When AlNbN2 [R-3m, no. 166] is calculated with PET-MAD-S 1.6 (machine-learned potential), the cell volume (hexagonal axes, Z = 3) is 114.0 Å³ and the volume per atom is 9.503 Å³. We ran optB88-vdW on LiIn2BiSeS [Imm2, no. 44] and found that its cell volume (12 atoms) is 354.9 Å³. When YSi2TaS8 [I-4m2] is calculated with DFT (r2SCAN), the cell volume is 513.8 Å³ and the number of atoms in the cell is 24. We ran DFT (r2SCAN) on TiNb5Rh6 [Immm, no. 71] and found that its cell volume is 373.4 Å³ and its number of formula units Z is 2. We ran rev-vdW-DF2 on L12 YPt3 [Pm-3m, no. 221] and found that its cell volume is 68.84 Å³ and its number of formula units Z is 1. We ran PET-OMAD-S (machine-learned potential) on Zn3SnSe4 [I-42m, no. 121] and found that its cell volume (16 atoms) is 409.2 Å³. When La6Ge2N [P2_1/c, no. 14] is calculated with DFT (r2SCAN), the cell volume is 535.9 Å³ and the number of formula units Z is 2. When InNb2F11 [Ibam, no. 72] is calculated with DFT (r2SCAN), the cell volume (56 atoms) is 1014 Å³. When CaB6 [Pm-3m] is calculated with DFT (PBE), the cell volume is 71.21 Å³ and the number of formula units Z is 1. When Ba2SrFe2PbO9 [P-3m1, no. 164] is calculated with SevenNet-l3i5 (machine-learned potential), the cell volume is 207.7 Å³, the number of atoms in the cell is 15 and the volume per atom is 13.85 Å³. We ran r2SCAN+D3(BJ)-ATM on YScV2O8 [I-4, no. 82] and found that its cell volume (24 atoms) is 264.7 Å³. We ran r2SCAN+rVV10 on TmNi2B2C (thulium nickel borocarbide) [I4/mmm, no. 139] and found that its cell volume is 125.0 Å³ and its number of formula units Z is 2. We ran DFT (r2SCAN) on CaYS2 [P4/mmm, no. 123] and found that its cell volume (Z = 1) is 87.13 Å³. We ran DFT (r2SCAN) on CdPuO4 [Cmmm, no. 65] and found that its cell volume is 167.5 Å³ and its number of atoms in the cell is 12. When Si2GeO6 [Cm, no. 8] is calculated with DFT (r2SCAN), the cell volume (Z = 2) is 155.8 Å³. When V2Ru5Ir [Amm2, no. 38] is calculated with hybrid DFT (HSE06), the cell volume (Z = 2) is 212.2 Å³. We ran DFT (PBEsol) on NaLiS2 [P3m1, no. 156] and found that its cell volume is 151.8 Å³ and its number of formula units Z is 2. When Hf2Mn3Fe [R-3m, no. 166] is calculated with DFT (r2SCAN), the cell volume (hexagonal axes, 18 atoms) is 274.3 Å³. We ran PET-OMAD-S (machine-learned potential) on TiMoS5 [Pm] and found that its cell volume (Z = 1) is 152.6 Å³. When MgYNi4 [F-43m, no. 216] is calculated with DFT (PBEsol), the cell volume (24 atoms) is 328.9 Å³ and the volume per atom is 13.71 Å³. We ran Stillinger-Weber (force field) on Cd2Zn5Se7 [R3m] and found that its cell volume (hexagonal axes) is 1012 Å³ and its number of atoms in the cell is 42. When Cr3Mo3Si2 [R-3, no. 148] is calculated with DFT (r2SCAN), the cell volume (hexagonal axes) is 623.6 Å³ and the number of atoms in the cell is 48. When perovskite GdTiO3 is calculated with hybrid DFT (HSE06), the cell volume is 235.8 Å³ and the number of atoms in the cell is 20. When ZrTi2TaGe2 [P4mm, no. 99] is calculated with DFT (PBEsol), the cell volume is 99.98 Å³ and the number of atoms in the cell is 6. We ran DFT (PBEsol) on CaMoN2 [Pmmn, no. 59] and found that its cell volume (Z = 2) is 99.19 Å³. When BAl4N2As3 [I-4m2, no. 119] is calculated with DFT (r2SCAN), the cell volume (Z = 2) is 305.7 Å³. We ran SevenNet-0 (machine-learned potential) on Sc4HgPb [P-6m2, no. 187] and found that its cell volume is 140.9 Å³, its number of atoms in the cell is 6 and its volume per atom is 23.48 Å³. When ZnHg2Se2Te [P1, no. 1] is calculated with DFT (PBEsol), the cell volume is 340.9 Å³, the number of formula units Z is 2 and the volume per atom is 28.41 Å³. When ordered GaSe0.75S0.25 [P3m1, no. 156] is calculated with r2SCAN+D3(BJ), the cell volume is 190.5 Å³ and the number of atoms in the cell is 8. We ran DFT (r2SCAN) on rutile nickel dioxide and found that its cell volume (6 atoms) is 52.02 Å³ and its volume per atom is 8.670 Å³. We ran EAM (force field) on CoCu2Al3 [P4/mmm, no. 123] (remark: doubtful: it relaxed to a cell whose proportions differ from the given one's by over 8%) and found that its cell volume is 86.51 Å³, its number of atoms in the cell is 6 and its volume per atom is 14.42 Å³. We ran SevenNet-l3i5 (machine-learned potential) on Fe3Pd [Pm-3m, no. 221] (remark: not the ground state) and found that its cell volume is 52.14 Å³ and its number of formula units Z is 1.